First-principles data

1. NbZrTi2N4 in Pmm2, on the lattice of HfZrTi2N4: HSE12+SOC DOS near E_F (about ±0.2 eV) 0.322 states/eV per atom
2. FeMn3 in Cmcm, No. 63: r2SCAN meta-GGA saturation magnetisation μ_0M_s 1.14 T, Fermi-level spin polarization -30 %
3. AgAlHg2Te4 in Pc, No. 7, temperature: 300, bands: hse06, carriers: electrons, doping: 19: AMSET without the carriers' screening of phonons (r2SCAN's bands fitted to HSE06's, with spin-orbit coupling) n-type Seebeck coefficient S (10¹⁹ cm⁻³, 300 K, AMSET) -63 uV/K, AMSET power factor at 300 K and optimal electron doping 2.9 μW/(cm K²), peak n-type thermoelectric power factor S²σ at 300 K along the most favorable axis, from AMSET 3.1 μW/(cm K²), best-to-worst-axis S²σ ratio at 300 K from AMSET, at the electron concentration that maximizes the best-axis S²σ 1.2, maximum n-type thermoelectric figure of merit at 300 K for an assumed κ_L 0.08
4. BaSrCuGeSi2 in Fmmm: r2SCAN meta-GGA (remark: metallic, and in good metals electrons carry most of the heat) electronic thermal conductivity from the Wiedemann–Franz law at 300 K 11 W/m-K, B/G ratio 1.31, longitudinal sound velocity 5.07 km/s, transverse elastic wave velocity v_t 3.12 km/s, average sound velocity 3.44 km/s, Debye temperature (Θ_D) 353 K, minimum lattice thermal conductivity κ_min 0.75 W/m-K
5. MgCu2Zn3 in P63/mmc: r2SCAN meta-GGA volume 14.0 Å^3/atom
6. CCr2Si2Y in P4/mmm, No. 123: r2SCAN meta-GGA Y 4d PDOS per atom integrated over occupied states 2.2, centre of gravity of the occupied Y 4d states with respect to the Fermi energy -3.46 eV, Cr 3d PDOS per atom integrated over occupied states 5.2, centre of gravity of the occupied Cr 3d states with respect to the Fermi energy -2.64 eV, Si 3p PDOS per atom integrated over occupied states 2.9, centre of gravity of the occupied Si 3p states with respect to the Fermi energy -3.76 eV
7. Ba3ClGaS4 in Pnma, No. 62: r2SCAN+rVV10 average vibrational frequency of the barium atoms 83 cm⁻¹, average vibrational frequency of the gallium atoms 198 cm⁻¹, average vibrational frequency of the sulfur atoms 211 cm⁻¹, average vibrational frequency of the chlorine atoms 127 cm⁻¹
8. cubic BaFeO3, uniaxial strain ε = -1.2% along [001]: DFT-LDA calculated band gap 0.00 eV
9. InRh2Zr in Fm-3m, No. 225: r2SCAN meta-GGA volume 16.9 Å^3/atom
10. zinc-blende AlAs in F-43m: DFT (PBEsol) optical dielectric constant 9.52 [experiment: electronic permittivity 8.5]
11. C5A3 (Al6Ca5O14): r2SCAN meta-GGA theoretical density 3.06 g cm⁻³, energy relative to competing phases 0 meV/atom, crystal binding energy relative to isolated atoms 6.18 eV atom⁻¹ [experiment: density 3067 kg/m³ (X-ray density)]
12. AsBa2SbSn in P2_1/m, No. 11: HSE06 with spin–orbit coupling intrinsic thermopower along the third most conductive direction at 300 K -72 uV/K, intrinsic thermopower along the third most conductive direction at 600 K -78 uV/K, intrinsic thermopower along the third most conductive direction at 900 K -78 uV/K
13. F-43m ZnTe(110) on F-43m InP(110): r2SCAN+rVV10 with HSE06 band edges hole barrier from ZnTe into InP 0.29 eV
14. Li3SmSb2 in P-3m1: r2SCAN meta-GGA F_vib(50 K) 36 meV/atom, F_vib(100 K) 33 meV/atom, F_vib(200 K) 14 meV/atom, F_vib(298 K) -14 meV/atom, F_vib(600 K) -143 meV/atom, F_vib(1000 K) -373 meV/atom
15. In6GaSn in P-1: r2SCAN meta-GGA elastic modulus c45 -1.7 GPa, elastic modulus c46 -1.4 GPa, elastic modulus c56 -1.7 GPa
16. CsMoO(P2O7) in P21/c: r2SCAN+U mean-field transition temperature T_MF 7.2 K, paramagnetic Curie–Weiss temperature -5.8 K, width of the magnon spectrum 4.1 meV, max. magnon speed 2.6 km/s, smallest spin wave velocity 0.26 km/s
17. Ca2GeIn3Pt2 in Cm, No. 8: r2SCAN meta-GGA elastic modulus c11 118 GPa, elastic modulus c12 48.3 GPa, elastic modulus c13 47.4 GPa, elastic modulus c22 147 GPa, elastic modulus c23 75.6 GPa, elastic modulus c33 107 GPa
18. BaTiAs2O8 in P-3: DFT (PBEsol) volume 14.3 Å^3/atom
19. MgSSc3 in Cmcm, No. 63: SevenNet-l3i5 (machine-learned potential) isotropic shear modulus μ (Hill approximation) 25.71 GPa, Young's modulus (Voigt–Reuss–Hill average) 69.48 GPa, Poisson's ratio (Voigt–Reuss–Hill average) 0.351, longitudinal acoustic velocity (polycrystalline average) 6.179 km/s, transverse sound velocity v_t of the polycrystalline aggregate 2.958 km/s, Debye temperature derived from elastic moduli 355.5 K
20. CdMgO2 in Pmmn, No. 59: BEEF-vdW E_f -1.88 eV atom⁻¹
21. antiferroelectric CNNa, (010)-oriented surface, top layer CNNa, then CNNa, from the bulk band edges: HSE06 hybrid DFT surface electron affinity χ 0.89 eV
22. FeNb on a-HfO2: r2SCAN meta-GGA (remark: a learned potential made the glass) work function of the separated electrode 3.78 eV, work of separation with slabs frozen at the interface geometry 2.84 J/m^2
23. BaFeNa2O8V2 in C2/m, No. 12: r2SCAN+U convex hull distance ΔE_hull 0.0 meV/atom, theoretical density 4.06 g cm⁻³
24. Ru4ScY3 in P4/mmm, No. 123: r2SCAN meta-GGA unscreened Drude plasma frequency ħω_p 6.47 eV, lowest principal unscreened plasma frequency 5.70 eV, lowest plasmon energy 10.91 eV, α_s (opaque sample) 40 %, light transmittance τ_v of a 10 nm layer 37 %, width of the hyperbolic frequency range 0.00 eV
25. AlPt5Y in P4/mmm, No. 123: r2SCAN meta-GGA reflectance dip wavelength 600 nm, dip reflectivity R_dip 52 %
26. Hf3O8V2 in P2/m, No. 10: r2SCAN meta-GGA maximum on-site magnetic moment 1.94 μ_B, saturation magnetisation μ_0M_s 0.00 T, magnitude of the spin polarization at the Fermi level 100 %, energy change from FM to the most stable non-FM ordering -362.9 meV per magnetic atom
27. Br2Cl4GdRb3 in C2, No. 5: r2SCAN+rVV10 shifted to the HSE06 gap long-wavelength refractive index 1.54, optical dielectric constant 2.36, n at 589 nm 1.55, birefringence Δn at long wavelengths 0.013, birefringence (λ = 589 nm) 0.014, V-number 50
28. P6/mmm TaB2(10-12) on Pn-3m Ag2O(110): r2SCAN+rVV10 with HSE06 band edges (remark: this method failed a lab check: a barrier's change between two metals on one substrate) φ_Bn 0.148 eV, φ_Bp 0.883 eV
29. half-Heusler HfIrSb in F-43m: r2SCAN with spin–orbit coupling valence-band split-off energy 0.57 eV, energy separation of the spin-split valence bands 22 meV, conduction-electron spin splitting 0.00 meV
30. C4H4O4Pb in P21/c: r2SCAN+rVV10 elastic modulus c46 -1.4 GPa
31. Cl8Na6Tl in Fm-3m, No. 225: HSE06 hybrid DFT maximum magnitude of the atomic-sphere moment μ(Tl) 0.29 μ_B
32. MgNiSc2 in P4/mmm, No. 123, (110)-oriented surface, 9.0 Å thick layer: PET-OMat-S (machine-learned potential) surface energy per unit area 1.03 J/m^2